Calculated properties

DFT (r2SCAN) gives Cu$_3$AuPd$_2$ (space group P4/mmm) a lowest optical-branch frequency at the BZ center (negative for an imaginary mode) of 87.04 cm⁻¹.

vdW-DF-cx predicts that CoI$_3$ (space group R$\bar{3}$) (at a pressure of 3 GPa) has a lowest optical-branch frequency at the BZ center (negative for an imaginary mode) of 72.81 cm⁻¹.

hybrid DFT (HSE06) predicts that AgAl2Te4 (space group P-42m) has a lowest optical-branch frequency at the BZ center (negative for an imaginary mode) of 48.25 cm⁻¹.

DFT (r2SCAN) predicts that ordered GaP$_{0.5}$As$_{0.5}$ (space group Pmc2$_1$) has a lowest optical-branch frequency at the BZ center (negative for an imaginary mode) of 64.92 cm⁻¹, an average high-frequency dielectric constant of 10.02 and a direction-averaged n(0) of 3.166.

PET-OMat-S+D3(BJ) (machine-learned potential) gives Ga$_5$InN$_5$As (space group P3m1) a lowest optical-branch frequency at the BZ center (negative for an imaginary mode) of 44.81 cm⁻¹.

DFT-PBEsol predicts that MgSnO3 (space group Cmcm) has a lowest optical-branch frequency at the BZ center (negative for an imaginary mode) of -65.97 cm⁻¹.

PET-MAD-S 1.6 (machine-learned potential) predicts that ZnPd (space group C2/m) has a lowest optical-branch frequency at the BZ center (negative for an imaginary mode) of 68.20 cm⁻¹.

DFT-PBEsol predicts that ordered HgS$_{0.5}$Te$_{0.5}$ (space group I$\bar{4}$2d) has a lowest optical-branch frequency at the BZ center (negative for an imaginary mode) of 20.84 cm⁻¹.

hybrid DFT (HSE06) gives Heusler AlRu$_2$Nb (+1.6% uniaxial strain parallel to [001]) a lowest optical-branch frequency at the BZ center (negative for an imaginary mode) of 203.4 cm⁻¹.

PET-OMat-S (machine-learned potential) gives Ti4IrAu (space group P4/mmm) (on the lattice of Ti4IrCu) a lowest optical-branch frequency at the BZ center (negative for an imaginary mode) of 80.39 cm⁻¹.

DFT-PBEsol predicts that Ga$_2$Se$_2$Te (space group I4$_1$md) (-3% uniaxial strain parallel to [001]) has a lowest optical-branch frequency at the BZ center (negative for an imaginary mode) of 39.21 cm⁻¹, an orientation-averaged phonon thermal conductivity at room temperature of 1.714 W/m-K, a phonon thermal conductivity κ$_{ph}$ in the plane normal to c at room temperature of 1.790 W/m-K, a c-axis component of the lattice thermal conductivity tensor at room temperature of 1.560 W/m-K and a κ$_l$,avg (300 K, no isotope scattering) of 1.732 W/m-K.

PET-OMAD-S (machine-learned potential) gives Co$_2$LaGe$_2$ (space group I4/mmm) a lowest optical-branch frequency at the BZ center (negative for an imaginary mode) of 96.11 cm⁻¹.

MACE-MPA-0 (machine-learned potential) gives Ir$_2$ZrCa (space group P4/mmm) (under biaxial strain of -3% in the (001) plane) a lowest optical-branch frequency at the BZ center (negative for an imaginary mode) of 77.39 cm⁻¹.

DFT-PBEsol predicts that AlPt$_6$Mg (space group P4/mmm) has a lowest optical-branch frequency at the BZ center (negative for an imaginary mode) of 75.93 cm⁻¹, a phonon-limited in-plane resistivity ρ$_{ab}$ at room temperature of 16.88 μΩ cm, a ρ$_c$ (phonon-limited, 300 K) of 18.20 μΩ cm, an electron-phonon coupling strength λ of 0.454 and an electron MFP at room temperature of 5.601 nm.

DFT (r2SCAN) predicts that SnCaRb$_2$Te$_4$ (space group I$\bar{4}$2m) has a lowest optical-branch frequency at the BZ center (negative for an imaginary mode) of 49.42 cm⁻¹.

DFT-PBEsol gives Sr2Zn4AlGaGe2 (space group Amm2) a lowest optical-branch frequency at the BZ center (negative for an imaginary mode) of 62.61 cm⁻¹.